1. monoclinic Ag<sub>2</sub>MnP<sub>2</sub>S<sub>6</sub> [C2/c, no. 15]: HSE06 computed layer band gap 3.29 eV
2. AgBiO3 [C2/m]: r2SCAN lowest optical phonon at the zone centre (negative if imaginary) 64.43 cm⁻¹
3. hexagonal Sc<sub>3</sub>RhPdGa<sub>3</sub>Ge [P-6, no. 174]: r2SCAN quadrupole coupling size (Ga) 28.0 MHz, highest NQR line (Ga) 14.0 MHz, field gradient Vzz (Ge) -9.22 ×10²¹ V/m², field gradient's asymmetry (Ge) 0.00, quadrupole coupling size (Ge) 43.7 MHz, highest NQR line (Ge) 7.28 MHz
4. monoclinic GaTaO<sub>4</sub> [C2/m, no. 12]: r2SCAN rms displacement at 298 K (Ga, a) 0.073 Å, rms displacement at 298 K (Ga, b) 0.075 Å, rms displacement at 298 K (Ga, c) 0.068 Å, rms displacement at 298 K (Ta, a) 0.067 Å, rms displacement at 298 K (Ta, b) 0.053 Å, rms displacement at 298 K (Ta, c) 0.060 Å